Crystal	Symmetry	Functional	Energy of formation [eV per atom]
tetragonal SrRh2B2N	I4/mmm, #139	DFT (r2SCAN)	-0.86
orthorhombic TiOBr	Pmmn, #59	SCAN	-2.41
tetragonal Zr3SiO8	I-42m, #121	r²SCANh	-3.57
tetragonal Fe2Pt9Zn	P4/mmm, #123	DFT (r2SCAN)	-0.33
orthorhombic V2MoMn3B4	Amm2, #38	DFT (r2SCAN)	-0.55
tetragonal AgCuTlInSe4	I-4, #82	DFT-PBEsol	-0.28
monoclinic Ta3VRu	C2/m, #12	DFT (r2SCAN)	-0.23
orthorhombic Sr8Pd3Pt2	Cmmm, #65	DFT (r2SCAN)	-0.59
orthorhombic La3Zn2Sn2	Immm, #71	DFT (r2SCAN)	-0.73
cubic RhLi7	Fm-3m, #225	DFT (LDA)	-0.01
trigonal ZrNbC2	P-3m1, #164	PET-OMat-S (machine-learned potential)	-0.73
tetragonal Pt2B	P4/mmm, #123	DFT-PBEsol	-0.11